First-principles data

Within r²SCANh, RuGe53 in F-43m is found to have a magnetic moment of 0.00 μB/atom. Within r²SCAN+U, K2TlUCl8 in P2/m is found to have a magnetic moment of 0.08 μB/atom. Within DFT (r2SCAN), Zr4MnSi in P4/mcc is found to have a magnetic moment of 0.00 μB/atom. Within r²SCANh, Ra2CuTeO6 in I4/mmm is found to have a magnetic moment of 0.00 μB/atom. Ti2RhAuAl2 in P-6m2 was studied in DFT (r2SCAN), where its magnetic moment equals 0.00 μB/atom. Within DFT (r2SCAN), ScMgB in R-3m is found to have a magnetic moment of 0.12 μB/atom. Co6Pd2FeNi in Amm2 was studied in DFT-PBEsol, where its magnetic moment equals 1.39 μB/atom. Within DFT (r2SCAN), La6IrO12 in R-3 is found to have a magnetic moment of 0.00 μB/atom. Within DFT (r2SCAN), K2CrWN4 in P1 is found to have a magnetic moment of 0.00 μB/atom. Within r²SCAN+U, Na2PbUBr8 in P2/m is found to have a magnetic moment of 0.17 μB/atom. GdSn3 in P4/mmm (-1.5% [110] uniaxial strain) was studied in LDA (VWN), where its magnetic moment equals 0.00 μB/atom. Within DFT (r2SCAN), WFeCo in Imma is found to have a magnetic moment of 1.34 μB/atom. SmPt2B2C in I4/mmm was studied in DFT (r2SCAN) (remark: 4f moments left out), where its magnetic moment equals 0.00 μB/atom. Within r²SCAN+rVV10, CsPtGa in Cmme is found to have a magnetic moment of 0.07 μB/atom. LaY2PuO8 in Cmmm was studied in DFT (r2SCAN), where its magnetic moment equals 0.00 μB/atom. ottemannite (Sn2S3) in Pnma was studied in DFT (r2SCAN), where its magnetic moment equals 0.00 μB/atom.